1. Rb2LiAlBi2 in Ibam: HSE06 with spin–orbit coupling undoped b-axis Seebeck coefficient at 600 K -542 μV K⁻¹, undoped b-axis Seebeck coefficient at 900 K -414 μV K⁻¹
2. Ca3AsP in P21/c: r²SCAN with spin–orbit coupling (remark: The undoped crystal's own electrons and holes change the coefficient by 10 μV/K or more up to 10¹⁸ per cm³ at 900 K, and the second set's often at heavier doping and lower temperature too. Those values hang on the gap, and on giving electrons and holes the same relaxation time. r2SCAN usually makes a gap too narrow. HSE06 gives these bands a gap of 1.48 eV) Seebeck coefficient S of the undoped material at 600 K 269 μV K⁻¹, Seebeck coefficient S of the undoped material at 900 K 274 μV K⁻¹
3. Sr2Ca3P4 in P21/c: HSE06 with spin–orbit coupling intrinsic Seebeck coefficient along the direction of highest electrical conductivity at 900 K 1 μV K⁻¹, undoped Seebeck coefficient along the second-best conducting direction at 900 K -802 μV K⁻¹, Seebeck coeff. (intrinsic, 3rd most conductive direction, 900 K) 350 μV K⁻¹
4. CaMgGe in P-62m: HSE06 with spin–orbit coupling intrinsic a-axis thermopower at 300 K -242 μV K⁻¹, intrinsic a-axis thermopower at 600 K -72 μV K⁻¹, intrinsic a-axis thermopower at 900 K -54 μV K⁻¹, intrinsic Seebeck coefficient along the c axis at 300 K -129 μV K⁻¹, intrinsic Seebeck coefficient along the c axis at 600 K -141 μV K⁻¹, intrinsic Seebeck coefficient along the c axis at 900 K -146 μV K⁻¹
5. Y5ScN6 in C2/m: HSE06 with spin–orbit coupling Seebeck coefficient S of the undoped material at 600 K -359 μV K⁻¹, Seebeck coefficient S of the undoped material at 900 K -242 μV K⁻¹
6. BaSrMgAsP in Cmc21: HSE06 with spin–orbit coupling intrinsic a-axis thermopower at 900 K -648 μV K⁻¹, undoped b-axis Seebeck coefficient at 900 K -222 μV K⁻¹, intrinsic Seebeck coefficient along the c axis at 900 K 110 μV K⁻¹
7. Cu2ZnSnS4 in P-42c: r²SCAN with spin–orbit coupling (remark: The undoped crystal's own electrons and holes change the coefficient by 10 μV/K or more up to 10¹⁸ per cm³ at 600 K and up to 10¹⁹ at 900 K, and the second set's often at heavier doping and lower temperature too. Those values, of which some even have their sign reversed, hang on the gap, and on giving electrons and holes the same relaxation time. r2SCAN usually makes a gap too narrow. HSE06 gives these bands a gap of 1.28 eV) intrinsic a-axis thermopower at 300 K -555 μV K⁻¹, intrinsic a-axis thermopower at 600 K -256 μV K⁻¹, intrinsic a-axis thermopower at 900 K -172 μV K⁻¹, intrinsic Seebeck coefficient along the c axis at 300 K -519 μV K⁻¹, intrinsic Seebeck coefficient along the c axis at 600 K -257 μV K⁻¹, intrinsic Seebeck coefficient along the c axis at 900 K -164 μV K⁻¹
8. Ba2ZnSbP in P21/m: HSE06 with spin–orbit coupling intrinsic Seebeck coefficient along the direction of highest electrical conductivity at 600 K 507 μV K⁻¹, intrinsic Seebeck coefficient along the direction of highest electrical conductivity at 900 K 325 μV K⁻¹, undoped Seebeck coefficient along the second-best conducting direction at 900 K -29 μV K⁻¹, Seebeck coeff. (intrinsic, 3rd most conductive direction, 600 K) -354 μV K⁻¹, Seebeck coeff. (intrinsic, 3rd most conductive direction, 900 K) -309 μV K⁻¹
9. Sc3OsC4 in C2/m: r²SCAN with spin–orbit coupling (remark: The undoped crystal's own electrons and holes change the coefficient by 10 μV/K or more up to 10²¹ per cm³ at 300 K, up to 10²¹ at 600 K and up to 10²¹ at 900 K, and the second set's often at heavier doping and lower temperature too. Those values hang on the overlap, and on giving electrons and holes the same relaxation time. r2SCAN can close a real gap. HSE06 gives these bands no gap) intrinsic Seebeck coefficient along the direction of highest electrical conductivity at 300 K 16 μV K⁻¹, intrinsic Seebeck coefficient along the direction of highest electrical conductivity at 600 K 26 μV K⁻¹, intrinsic Seebeck coefficient along the direction of highest electrical conductivity at 900 K 29 μV K⁻¹, undoped Seebeck coefficient along the second-best conducting direction at 300 K 2 μV K⁻¹, undoped Seebeck coefficient along the second-best conducting direction at 600 K 1 μV K⁻¹, undoped Seebeck coefficient along the second-best conducting direction at 900 K -5 μV K⁻¹
10. La4N2Te2S in C2/m: r²SCAN with spin–orbit coupling (remark: The undoped crystal's own electrons and holes change the coefficient by 10 μV/K or more up to 10¹⁹ per cm³ at 900 K, and the second set's often at heavier doping and lower temperature too. Those values hang on the gap, and on giving electrons and holes the same relaxation time. r2SCAN usually makes a gap too narrow. HSE06 gives these bands a gap of 1.10 eV) Seebeck coefficient S of the undoped material at 600 K 32 μV K⁻¹, Seebeck coefficient S of the undoped material at 900 K -2 μV K⁻¹
11. Ag2BeSnS4 in I-42m: HSE06 with spin–orbit coupling Seebeck coefficient S of the undoped material at 900 K -522 μV K⁻¹
12. Ag2CuPS4 in I-4: r²SCAN with spin–orbit coupling Seebeck coefficient S of the undoped material at 900 K -589 μV K⁻¹